r2SCAN meta-GGA gives CoMnGaSe4 [P4122, No. 91] an absolute value of the nuclear quadrupole coupling constant of manganese of 5.60 MHz, a highest nuclear quadrupole resonance frequency of manganese of 1.60 MHz, a principal component of the electric field gradient at the gallium site of 0.72 ×10²¹ V/m², a η_Q(Ga) of 0.54, an absolute value of the nuclear quadrupole coupling constant of gallium of 2.97 MHz and a highest nuclear quadrupole resonance frequency of gallium of 1.56 MHz.